Task: estimate the DFT-r2SCAN result for tetragonal B2 Ru5 V2 Zr1 [P4/mbm, No. 127].
Answer: resistivity × MFP, worst axis 86.3 ×10⁻¹⁶ Ω m²

Q: What does DFT-PBEsol give for orthorhombic Al1 Na1 Zn1 [Pnma, No. 62]?
A: The density is 3.23 g/cm3, the ΔE vs. competing phases is 58 meV per atom and the DOS at E_F is 0.25 per eV per atom.

Task: estimate the r2SCAN+U result for PbFeCr2F8 [P-1].
Answer: lead electric field gradient (V_zz) -14.4 ×10²¹ V/m², (V_xx − V_yy)/V_zz at the Pb site 0.92, iron electric field gradient (V_zz) 16.9 ×10²¹ V/m², (V_xx − V_yy)/V_zz at the Fe site 0.29, chromium electric field gradient (V_zz) 1.22 ×10²¹ V/m² and (V_xx − V_yy)/V_zz at the Cr site 0.18

Q: What does DFT-r2SCAN give for CsRbCuF6 [C2]?
A: The electron effective mass is 26.00 m_e.

Task: estimate the r2SCAN+rVV10 result for orthorhombic Ba(OH)₂·H₂O [Pmc2₁, No. 26].
Answer: V/N 10 Å^3/atom

Task: estimate the DFT-r2SCAN result for BaPd2As2 [P4/mmm] (remark: without LO-TO splitting).
Answer: highest optical phonon frequency at Γ 217 cm-1

Task: estimate the rev-vdW-DF2 result for AlB2-type BaGa₂ [P6/mmm, No. 191].
Answer: frequency of the lowest Γ-point optical mode (negative values denote imaginary frequencies) 74.01 cm-1

Q: What does DFT-r2SCAN give for tetragonal Ga1 Ge1 Ni6 [P4/mmm, No. 123]?
A: The interband part of Im ε(ω) at a photon energy of 0.5 eV is 34, the interband part of Im ε(ω) at a photon energy of 0.75 eV is 65, the interband part of Im ε(ω) at a photon energy of 1 eV is 86, the interband part of Im ε(ω) at a photon energy of 1.25 eV is 71, the interband part of Im ε(ω) at a photon energy of 1.5 eV is 50 and the interband part of Im ε(ω) at a photon energy of 2 eV is 27.

Q: What does r2SCAN+rVV10 give for KCaHgCl5 [C2/c]?
A: The per-atom electron population of the occupied K(3p) states is 6.0, the centroid of the occupied K 3p PDOS (E_VBM = 0) is -11.30 eV, the per-atom electron population of the occupied Hg(5d) states is 10, the centroid of the occupied Hg 5d PDOS (E_VBM = 0) is -4.99 eV, the per-atom electron population of the occupied Cl(3p) states is 5.7 and the centroid of the occupied Cl 3p PDOS (E_VBM = 0) is -1.14 eV.

Q: What does DFT-r2SCAN give for orthorhombic Dy2 O4 Se1 Si1 [Pbcm, No. 57]?
A: The electron m* (∥ a) is 1.2 m_e, the c-axis electron effective mass is 1.4 m_e and the electron effective mass along [010] is 2.1 m_e.

Task: estimate the Boltzmann equation in r2SCAN result for orthorhombic Cu2 Ge1 O3 [Cmc2₁, No. 36].
Answer: wave-like tunneling fraction of the lattice thermal conductivity at 300 K from the Boltzmann transport equation with r2SCAN 15.75 %, κ_L anisotropy (max/min) at 300 K from the r²SCAN phonon BTE 1.64, lattice thermal conductivity along the least conductive direction at 300 K (r2SCAN) 1.68 W m⁻¹ K⁻¹, average phonon broadening relative to mode frequency at 300 K from the BTE with the r2SCAN functional 4.26 % and average κ_L at 300 K (BTE, r2SCAN) 2.10 W m⁻¹ K⁻¹

Task: estimate the r2SCAN+rVV10 with HSE06 band edges result for a rock-salt MgO (100)/cubic ZnS (110) stack.
Answer: hole barrier from MgO into ZnS 0.134 eV and electron barrier from ZnS into MgO 3.42 eV

Task: estimate the DFT-r2SCAN result for monoclinic B1 Ca2 P2 Ru2 [C2/m, No. 12].
Answer: nearest-neighbour bond length d(Ru–B) 1.93 Å, nearest-neighbour bond length d(Ru–P) 2.31 Å and nearest-neighbour bond length d(Ca–B) 2.73 Å

Task: estimate the r2SCAN+rVV10 and r2SCAN result for monoclinic Ca1 F12 Nb2 [C2, No. 5].
Answer: highest longitudinal piezoelectric constant e 0.06 C/m², largest longitudinal piezoelectric modulus d 4.8 pC/N, max. piezo charge constant d (shear mode) 13.5 pC/N, hydrostatic d coefficient magnitude 0.4 pC/N, max. longitudinal piezo voltage constant g 90.5 mV m/N and (k_t²)_max 0.2 %

Task: estimate the DFT-r2SCAN result for monoclinic Se3 Ti2 [C2/c, No. 15].
Answer: Ti 3d PDOS at E_F (states/eV/Ti atom) 0.77 and Se 4p PDOS at E_F (states/eV/Se atom) 0.088

Q: What does DFT-r2SCAN give for orthorhombic Ir1 Pd1 Zr4 [Cmmm, No. 65]?
A: The per-atom electron population of the occupied Zr(4d) states is 3.0, the normalized first moment of the occupied Zr 4d projected density of states about E_F is -1.85 eV, the per-atom electron population of the occupied Ir(5d) states is 8.0, the normalized first moment of the occupied Ir 5d projected density of states about E_F is -3.18 eV, the per-atom electron population of the occupied Pd(4d) states is 9.2 and the normalized first moment of the occupied Pd 4d projected density of states about E_F is -3.80 eV.

Task: estimate the DFT-r2SCAN result for tetragonal Ca2 Ga4 Ni1 Pt3 [P4̄m2, No. 115].
Answer: calcium electric field gradient (V_zz) 1.42 ×10²¹ V/m², (V_xx − V_yy)/V_zz at the Ca site 0.09, absolute value of the nuclear quadrupole coupling constant of calcium 1.40 MHz, highest ν_NQR(Ca) 0.300 MHz, nickel electric field gradient (V_zz) -1.22 ×10²¹ V/m² and (V_xx − V_yy)/V_zz at the Ni site 0.00

Q: What does r2SCAN+rVV10 shifted to the HSE06 gap give for rhombohedral Cl6 Hg1 In2 Np1 [R3, No. 146]?
A: The real part of the refractive index at 589 nm with the electric field perpendicular to c is 2.21 and the refractive index along the c axis at 589 nm is 2.50.

Q: What does DFT-r2SCAN give for Rb4AgPu3O12 [Im-3m]?
A: The total magnetic moment per atom is 0.0 μB per atom.

Task: estimate the DFT-r2SCAN result for monoclinic In3 La3 Rh2 [C2/m, No. 12].
Answer: Fermi velocity v_F (rms) 0.41 ×10⁶ m/s, ω_log 9.2 meV, Allen–Dynes root-mean-square phonon frequency ω_2 11 meV, Eliashberg function moment 2∫ω α²F(ω) dω 56 meV², energy below which phonons contribute 50% of the EPC constant λ 9.2 meV and phonon cutoff energy 25 meV

Q: What does r2SCAN+rVV10 give for 2H β-gallium monoselenide?
A: The vibrational Helmholtz energy A_vib at 50 K is 30 meV per atom, the vibrational Helmholtz energy A_vib at 100 K is 25 meV per atom, the vibrational Helmholtz energy A_vib at 200 K is 5 meV per atom, the vibrational Helmholtz energy A_vib at 298 K is -26 meV per atom, the vibrational Helmholtz energy A_vib at 600 K is -165 meV per atom and the vibrational Helmholtz energy A_vib at 1000 K is -409 meV per atom.

Q: What does r2SCAN+rVV10 give for C17H16OS [P-1]?
A: The oxygen electric field gradient (V_zz) is -18.5 ×10²¹ V/m², the (V_xx − V_yy)/V_zz at the O site is 0.33, the absolute value of the nuclear quadrupole coupling constant of oxygen is 11.5 MHz, the highest ν_NQR(O) is 3.37 MHz, the sulfur electric field gradient (V_zz) is -26.6 ×10²¹ V/m² and the (V_xx − V_yy)/V_zz at the S site is 0.56.

Task: estimate the DFT-HSE06 result for monoclinic Al2 S2 Se2 Zn1 [C2, No. 5].
Answer: theoretical band gap 3.5 eV

Task: estimate the r2SCAN+U with 3 eV on Cr result for CrTiTaO6 [P42nm] (u: Cr 3).
Answer: oxygen evolution overpotential η 0.54 V, free energy change from *OH to *O 1.77 eV and Gibbs free energy of OH adsorption 1.17 eV